First-principles data

Cs$_2$Cu$_3$TiF$_{12}$ in P2$_1$/c
functional: r²SCAN
rms vibrational amplitude of cesium along a single axis at T = 0 K: 0.053 angstrom
rms vibrational amplitude of copper along a single axis at T = 0 K: 0.044 angstrom
rms vibrational amplitude of titanium along a single axis at T = 0 K: 0.045 angstrom
rms vibrational amplitude of fluorine along a single axis at T = 0 K: 0.072 angstrom

copper tungsten sulfide (Cu$_2$WS$_4$) in P-42m
functional: r2SCAN+rVV10
rms vibrational amplitude of copper along a single axis at T = 0 K: 0.051 angstrom
rms vibrational amplitude of tungsten along a single axis at T = 0 K: 0.032 angstrom
rms vibrational amplitude of sulfur along a single axis at T = 0 K: 0.053 angstrom

MgNb$_2$S$_4$ in Pnnm
functional: r²SCAN
rms vibrational amplitude of magnesium along a single axis at T = 0 K: 0.056 angstrom
rms vibrational amplitude of niobium along a single axis at T = 0 K: 0.032 angstrom
rms vibrational amplitude of sulfur along a single axis at T = 0 K: 0.045 angstrom

La$_7$Mo$_7$O$_{30}$ in R-3
functional: r2SCAN+U
rms vibrational amplitude of lanthanum along a single axis at T = 0 K: 0.035 angstrom
rms vibrational amplitude of molybdenum along a single axis at T = 0 K: 0.032 angstrom
rms vibrational amplitude of oxygen along a single axis at T = 0 K: 0.059 angstrom

AgMg$_2$InS$_4$ in Cm
functional: r²SCAN
rms vibrational amplitude of silver along a single axis at T = 0 K: 0.058 angstrom
rms vibrational amplitude of magnesium along a single axis at T = 0 K: 0.062 angstrom
rms vibrational amplitude of indium along a single axis at T = 0 K: 0.044 angstrom
rms vibrational amplitude of sulfur along a single axis at T = 0 K: 0.055 angstrom

NiPdV$_2$O$_8$ in P-3m1
functional: r2SCAN+U
rms vibrational amplitude of nickel along a single axis at T = 0 K: 0.041 angstrom
rms vibrational amplitude of palladium along a single axis at T = 0 K: 0.030 angstrom
rms vibrational amplitude of vanadium along a single axis at T = 0 K: 0.037 angstrom
rms vibrational amplitude of oxygen along a single axis at T = 0 K: 0.059 angstrom

CoMnO$_4$ in Pmc2$_1$
functional: r2SCAN+U+rVV10
rms vibrational amplitude of cobalt along a single axis at T = 0 K: 0.035 angstrom
rms vibrational amplitude of manganese along a single axis at T = 0 K: 0.037 angstrom
rms vibrational amplitude of oxygen along a single axis at T = 0 K: 0.051 angstrom

rhombohedral perovskite praseodymium aluminate
functional: r²SCAN
rms vibrational amplitude of praseodymium along a single axis at T = 0 K: 0.031 angstrom
rms vibrational amplitude of aluminum along a single axis at T = 0 K: 0.041 angstrom
rms vibrational amplitude of oxygen along a single axis at T = 0 K: 0.054 angstrom

Ba$_2$MgP$_2$ in Cmc2$_1$
functional: r2SCAN+rVV10
rms vibrational amplitude of barium along a single axis at T = 0 K: 0.040 angstrom
rms vibrational amplitude of magnesium along a single axis at T = 0 K: 0.060 angstrom
rms vibrational amplitude of phosphorus along a single axis at T = 0 K: 0.054 angstrom

Ag$_5$(PO$_4$)Se in P4/nmm
functional: r²SCAN
rms vibrational amplitude of silver along a single axis at T = 0 K: 0.048 angstrom
rms vibrational amplitude of phosphorus along a single axis at T = 0 K: 0.043 angstrom
rms vibrational amplitude of oxygen along a single axis at T = 0 K: 0.060 angstrom
rms vibrational amplitude of selenium along a single axis at T = 0 K: 0.045 angstrom

Ca$_2$MgMnSe$_4$ in P2/m
functional: r²SCAN
rms vibrational amplitude of calcium along a single axis at T = 0 K: 0.052 angstrom
rms vibrational amplitude of magnesium along a single axis at T = 0 K: 0.064 angstrom
rms vibrational amplitude of manganese along a single axis at T = 0 K: 0.054 angstrom
rms vibrational amplitude of selenium along a single axis at T = 0 K: 0.043 angstrom

barium tetragermanate (BaGe$_4$O$_9$) in P321
functional: r²SCAN
rms vibrational amplitude of barium along a single axis at T = 0 K: 0.040 angstrom
rms vibrational amplitude of germanium along a single axis at T = 0 K: 0.035 angstrom
rms vibrational amplitude of oxygen along a single axis at T = 0 K: 0.057 angstrom

Ba$_2$BiFeS$_5$ in Pnma
functional: r2SCAN+rVV10
rms vibrational amplitude of barium along a single axis at T = 0 K: 0.041 angstrom
rms vibrational amplitude of bismuth along a single axis at T = 0 K: 0.037 angstrom
rms vibrational amplitude of iron along a single axis at T = 0 K: 0.045 angstrom
rms vibrational amplitude of sulfur along a single axis at T = 0 K: 0.056 angstrom

MgMnInO$_4$ in P4$_1$22
functional: r2SCAN+U
rms vibrational amplitude of magnesium along a single axis at T = 0 K: 0.050 angstrom
rms vibrational amplitude of manganese along a single axis at T = 0 K: 0.038 angstrom
rms vibrational amplitude of indium along a single axis at T = 0 K: 0.033 angstrom
rms vibrational amplitude of oxygen along a single axis at T = 0 K: 0.054 angstrom

quadruple perovskite strontium copper titanate
functional: r²SCAN
rms vibrational amplitude of strontium along a single axis at T = 0 K: 0.035 angstrom
rms vibrational amplitude of copper along a single axis at T = 0 K: 0.040 angstrom
rms vibrational amplitude of titanium along a single axis at T = 0 K: 0.043 angstrom
rms vibrational amplitude of oxygen along a single axis at T = 0 K: 0.053 angstrom

Nb2Ir2InSb in I-42d
functional: r²SCAN
rms vibrational amplitude of niobium along a single axis at T = 0 K: 0.032 angstrom
rms vibrational amplitude of iridium along a single axis at T = 0 K: 0.027 angstrom
rms vibrational amplitude of indium along a single axis at T = 0 K: 0.033 angstrom
rms vibrational amplitude of antimony along a single axis at T = 0 K: 0.031 angstrom

Ga$_4$B$_6$O$_{15}$ in R3
functional: r²SCAN
rms vibrational amplitude of gallium along a single axis at T = 0 K: 0.036 angstrom
rms vibrational amplitude of boron along a single axis at T = 0 K: 0.052 angstrom
rms vibrational amplitude of oxygen along a single axis at T = 0 K: 0.053 angstrom

Cr$_3$BO$_6$ in Pnma
functional: r2SCAN+U
rms vibrational amplitude of chromium along a single axis at T = 0 K: 0.035 angstrom
rms vibrational amplitude of boron along a single axis at T = 0 K: 0.049 angstrom
rms vibrational amplitude of oxygen along a single axis at T = 0 K: 0.049 angstrom

γ-BiBO in P2$_1$/c
functional: r²SCAN
rms vibrational amplitude of bismuth along a single axis at T = 0 K: 0.032 angstrom
rms vibrational amplitude of boron along a single axis at T = 0 K: 0.048 angstrom
rms vibrational amplitude of oxygen along a single axis at T = 0 K: 0.051 angstrom

ytterbium(II) iodide (YbI$_2$) in P-3m1
functional: r2SCAN+rVV10
rms vibrational amplitude of ytterbium along a single axis at T = 0 K: 0.042 angstrom
rms vibrational amplitude of iodine along a single axis at T = 0 K: 0.046 angstrom

GaCrSe$_3$ in Pnma
functional: r²SCAN
rms vibrational amplitude of gallium along a single axis at T = 0 K: 0.044 angstrom
rms vibrational amplitude of chromium along a single axis at T = 0 K: 0.043 angstrom
rms vibrational amplitude of selenium along a single axis at T = 0 K: 0.042 angstrom

CaGeO3 in C2/c
functional: r²SCAN
rms vibrational amplitude of calcium along a single axis at T = 0 K: 0.049 angstrom
rms vibrational amplitude of germanium along a single axis at T = 0 K: 0.036 angstrom
rms vibrational amplitude of oxygen along a single axis at T = 0 K: 0.059 angstrom

marokite-type trimanganese tetraoxide
functional: r2SCAN+U
rms vibrational amplitude of manganese along a single axis at T = 0 K: 0.041 angstrom
rms vibrational amplitude of oxygen along a single axis at T = 0 K: 0.055 angstrom

FeGe(BO$_3$)$_2$ in P-1
functional: r2SCAN+U
rms vibrational amplitude of iron along a single axis at T = 0 K: 0.041 angstrom
rms vibrational amplitude of germanium along a single axis at T = 0 K: 0.033 angstrom
rms vibrational amplitude of boron along a single axis at T = 0 K: 0.050 angstrom
rms vibrational amplitude of oxygen along a single axis at T = 0 K: 0.051 angstrom

La$_3$MnGaSe$_7$ in P6$_3$
functional: r2SCAN+rVV10
rms vibrational amplitude of lanthanum along a single axis at T = 0 K: 0.038 angstrom
rms vibrational amplitude of manganese along a single axis at T = 0 K: 0.051 angstrom
rms vibrational amplitude of gallium along a single axis at T = 0 K: 0.044 angstrom
rms vibrational amplitude of selenium along a single axis at T = 0 K: 0.043 angstrom

Na$_3$GaS$_3$ in P2$_1$/c
functional: r²SCAN
rms vibrational amplitude of sodium along a single axis at T = 0 K: 0.077 angstrom
rms vibrational amplitude of gallium along a single axis at T = 0 K: 0.046 angstrom
rms vibrational amplitude of sulfur along a single axis at T = 0 K: 0.062 angstrom

SbSe in P-3m1
functional: r2SCAN+rVV10
rms vibrational amplitude of antimony along a single axis at T = 0 K: 0.045 angstrom
rms vibrational amplitude of selenium along a single axis at T = 0 K: 0.047 angstrom

LiHo$_3$Ge$_2$O$_8$F$_2$ in C2/c
functional: r²SCAN
rms vibrational amplitude of lithium along a single axis at T = 0 K: 0.103 angstrom
rms vibrational amplitude of holmium along a single axis at T = 0 K: 0.030 angstrom
rms vibrational amplitude of germanium along a single axis at T = 0 K: 0.034 angstrom
rms vibrational amplitude of oxygen along a single axis at T = 0 K: 0.055 angstrom
rms vibrational amplitude of fluorine along a single axis at T = 0 K: 0.065 angstrom

Ba$_3$SrRhO$_6$ in R-3c
functional: r²SCAN
rms vibrational amplitude of barium along a single axis at T = 0 K: 0.036 angstrom
rms vibrational amplitude of strontium along a single axis at T = 0 K: 0.038 angstrom
rms vibrational amplitude of rhodium along a single axis at T = 0 K: 0.031 angstrom
rms vibrational amplitude of oxygen along a single axis at T = 0 K: 0.060 angstrom

Cs$_3$AlTe$_3$ in P2$_1$/c
functional: r2SCAN+rVV10
rms vibrational amplitude of cesium along a single axis at T = 0 K: 0.055 angstrom
rms vibrational amplitude of aluminum along a single axis at T = 0 K: 0.056 angstrom
rms vibrational amplitude of tellurium along a single axis at T = 0 K: 0.048 angstrom

La$_7$Rh$_3$ in P6$_3$mc
functional: r²SCAN
rms vibrational amplitude of lanthanum along a single axis at T = 0 K: 0.043 angstrom
rms vibrational amplitude of rhodium along a single axis at T = 0 K: 0.051 angstrom

Mn6Si2B in P-62m
functional: r²SCAN
rms vibrational amplitude of manganese along a single axis at T = 0 K: 0.039 angstrom
rms vibrational amplitude of silicon along a single axis at T = 0 K: 0.047 angstrom
rms vibrational amplitude of boron along a single axis at T = 0 K: 0.063 angstrom